{"compound": "Sr2N3H", "space_group": "I41md", "method": "r2SCAN meta-GGA", "conventional cell volume [Å³]": 706.1, "number of formula units Z": 8}
{"compound": "LiCr3O8", "space_group": "Pnnm", "method": "r²SCAN+U+rVV10", "conventional cell volume (Z = 2) [Å³]": 271.7}
{"compound": "In3Al2Sb4As", "space_group": "Imm2", "method": "PET-OMat-S (machine-learned potential)", "conventional cell volume [Å³]": 647.4, "number of formula units Z": 2}
{"compound": "CuVO3", "space_group": "R3c", "method": "r²SCANh", "conventional cell volume (hexagonal axes) [Å³]": 297.0, "number of atoms in the cell": 30}
{"compound": "KFeO2", "space_group": "P212121", "method": "r²SCAN+U+rVV10", "conventional cell volume [Å³]": 245.1, "number of formula units Z": 4}
{"compound": "Al6As3Sb2Bi", "space_group": "C2/m", "method": "r2SCAN meta-GGA", "conventional cell volume (Z = 2) [Å³]": 507.9}
{"compound": "Pb2ZrTiO6", "space_group": "P4/mmm", "method": "DFT (PBEsol)", "conventional cell volume (10 atoms) [Å³]": 130.5}
{"compound": "Cs2AgInI6", "space_group": "Fm-3m", "method": "DFT (PBEsol)", "conventional cell volume [Å³]": 1609, "number of formula units Z": 4}
{"compound": "Al4P2AsSb", "space_group": "Pmm2", "method": "DFT (PBEsol)", "conventional cell volume [Å³]": 183.9, "number of formula units Z": 1, "volume per atom [Å³]": 22.99}
{"compound": "ThPtAl", "space_group": "P-62m", "method": "DFT (PBEsol)", "conventional cell volume [Å³]": 187.4, "number of formula units Z": 3}
{"compound": "LaYCl3", "space_group": "C2/m", "method": "HSEsol", "conventional cell volume (20 atoms) [Å³]": 559.4, "volume per atom [Å³]": 27.97}
{"compound": "Cs2Hg3Ge2S8", "space_group": "P-1", "method": "r²SCAN+rVV10", "conventional cell volume (Z = 1) [Å³]": 416.4, "volume per atom [Å³]": 27.76}